V2RuPt (Cmmm)
functional: DFT (PBEsol)
shear modulus: 127 GPa
Young's modulus: 330 GPa

ilmenite-type ZnSiO3, at 5 gigapascals
functional: DFT (r2SCAN)
lowest optical phonon at the zone centre (negative if imaginary): 157.3 cm⁻¹
mean electronic relative permittivity: 3.513
long-wavelength refractive index (mean over directions): 1.874
birefringence (extraordinary less ordinary index): 0.021
measured: ZnSiO3 (amorphous) at ambient pressure: refractive index = 1.65 (at 589 nm)

triclinic Ag9 Ga1 S6 (P1, #1), holes
functional: HSE06 + SOC
highest power factor over relaxation time (300 K): 7.3 ×10¹⁰ W/(m K² s)
highest power factor over relaxation time (600 K): 18 ×10¹⁰ W/(m K² s)
highest power factor over relaxation time (900 K): 27 ×10¹⁰ W/(m K² s)

orthorhombic Al2 Ni3 Y1 (Cmmm, #65)
functional: DFT (PBEsol)
energy of formation: -0.59 eV/atom

Cu2O (Pn-3m), Na on Cu's site next to a vacancy of Cu
functional: hybrid DFT (HSE06)
remark: the host may rearrange around v_Cu(0)
binding energy (positive if they attract) (Fermi level at the valence band's top): 0.58 eV
binding energy (positive if they attract) (between neutral defects): 0.58 eV

NaTl2AsI6 (R3)
functional: r²SCAN+rVV10
energy of formation: -0.61 eV/atom

monoclinic Cs1 In1 K2 O3 (C2/m, #12)
functional: DFT (r2SCAN)
distance to the next valence band: 0.01 eV

tetragonal Cr1 Fr4 Te4 (I-42m, #121)
functional: r²SCAN+rVV10
distance to the next valence band of its spin: 0.00 eV

orthorhombic Br1 La1 O7 Pb6 (Cmcm, #63)
functional: r²SCAN + SOC
r2SCAN gap with the coupling: 2.11 eV

cubic Fe4 Mg1 Sc1 (F-43m, #216)
functional: DFT (r2SCAN)
unscreened plasma energy of free electrons: 3.91 eV
lowest plasmon: 14.32 eV
plasmonic quality −ε1/ε2 at 633 nm: 0.37
sunlight absorbed by an opaque piece: 37 %
daylight through a 10 nm film: 30 %
mean interband ε2 from 800 to 2500 nm: 49

CsZn4(BO3)(PO4)2 (P21/m)
functional: DFT (r2SCAN)
elastic constant (C46): -2.4 GPa

rhombohedral Br6 Li2 Mn1 Pb1 (R3, #146)
functional: r²SCAN+U+rVV10
distance to the next valence band of its spin: 0.10 eV

rhombohedral Al2 Ge1 Mg1 O6 (R-3, #148)
functional: DFT (r2SCAN)
shear modulus: 126 GPa
Young's modulus: 317 GPa

monoclinic Fe2 Na2 Np1 O6 (Cm, #8)
functional: r²SCAN+U
electron density of states mass: 26 m_e
effective density of conduction states at 300 K: 3.3e+21 per cm³
distance to the next conduction band of its spin: 0.03 eV
hole density of states mass: 23 m_e
effective density of valence states at 300 K: 2.8e+21 per cm³
distance to the next valence band of its spin: 0.06 eV

orthorhombic Rh2 Sc2 Zn1 (Immm, #71)
functional: DFT (r2SCAN)
states at the Fermi level: 0.52 per eV per atom

Cu4InSn (F-43m)
functional: PET-MAD-S 1.6 (machine-learned potential)
lowest optical phonon at the zone centre (negative if imaginary): 45.35 cm⁻¹

Ba3Co2Sn7 (Cmmm)
functional: DFT (r2SCAN)
mean Bader basin volume (Ba): 26.7 Å³
mean Bader basin volume (Co): 18.0 Å³
mean Bader basin volume (Sn): 31.3 Å³

monoclinic C1 N2 O3 Y6 (C2/m, #12)
functional: SevenNet-0 (machine-learned potential)
shear modulus (Hill average): 71.78 GPa
Young's modulus (Hill average): 186.8 GPa
highest zone-centre vibration of the computed cell: 471.5 cm⁻¹
energy of mixing from Y2NO and Y2CO in the R-3m structure: -42.98 meV/atom
Poisson's ratio (Hill average): 0.301
longitudinal speed of sound in a polycrystal: 6.577 km/s

rhombohedral Co3 Cu3 Se8 (R-3m, #166)
functional: DFT (r2SCAN)
elastic constant (C11): 143 GPa
elastic constant (C12): 68.4 GPa
elastic constant (C13): 73.1 GPa
elastic constant (C33): 136 GPa
elastic constant (C44): 28.7 GPa
elastic constant (C14): 0.1 GPa

monoclinic Sr2SiO4
functional: r²SCAN0
calculated least direct gap: 7.66 eV
density: 4.60 g/cm³
energy above competing phases: -60 meV/atom
measured: Sr2SiO4 (orthorhombic, Pnma): density = 4.506 g/cm³

tetragonal Pd7 V1 (I4/mmm, #139), +2% uniaxial deformation along [110]
functional: HISS
volume: 14.6 Å³/atom

orthorhombic Cu3 Ge1 La2 (Pmm2, #25)
functional: hybrid DFT (HSE06)
volume: 22.0 Å³/atom

tetragonal Co1 Rh2 Sc3 (P4/mmm, #123)
functional: DFT (r2SCAN)
volume: 16.2 Å³/atom

Cd3Mn5Cl16 (Cm)
functional: r²SCAN+U
magnetisation: 0.10 T